At the r2SCAN+rVV10 level, the yttrium titanium germanide YTiGe [P4/nmm, #129] shows a magnetic moment of 0.47 μB per formula unit.
At the r²SCAN level, the Zr-Ti-Au compound Zr3Ti2Au3 [P63/mcm, #193] shows a magnetic moment of 1.78 μB per formula unit.
At the r2SCAN+U level, the lanthanum manganese tin oxide La2MnSnO6 [R-3, #148] shows a magnetic moment of 0.00 μB per formula unit.
At the r2SCAN+U level, Ge2MoO6 [C2/c] shows a magnetic moment of 2.00 μB per formula unit.